First-principles data

Crystal & Space group & Case & Method & Remark & Result \\
\hline
Cu$_2$Al$_3$ & P$\bar{3}$m1 & +1.2% shear strain between [11-20] and [0001] & HSE06 & - & lowest optical phonon at the zone centre (negative if imaginary) 121.8 cm⁻¹ \\
monoclinic zirconium dioxide & P2$_1$/c & substitutional Ge on the Zr site neighboring substitutional C on the O site & HSE06 & some electrons of C_O–Ge_Zr(-4) may be the host's own & transition level above valence band (-2/-4) 4.83 eV; transition level below conduction band (-2/-4) 0.37 eV \\
scandium(III) telluride & R$\bar{3}$c & - & r²SCAN & - & elastic Debye temperature 239.3 K \\
gallium antimonide & - & Sb-on-Ga antisite defect, in the growth that favours it most & r²SCAN+rVV10 with HSE06 band edges & - & formation energy with Fermi level in mid gap 1.57 eV \\
Tl$_2$MnCrS$_4$ & Fddd & - & r²SCAN with spin–orbit coupling & - & magnetic anisotropy constant 0.033 MJ/m³; magnetic anisotropy energy 0.020 meV per magnetic atom \\
Sc$_6$Zn$_5$Sn & Cmmm & - & r²SCAN & - & bulk modulus 81 GPa \\
Bi2Cd3OF10 & P1 & - & r²SCAN+rVV10 & - & volume 13.6 Å³/atom \\
CdBeTe$_2$ & I$\bar{4}$2d & - & HSE06 & - & computed band gap 2.72 eV \\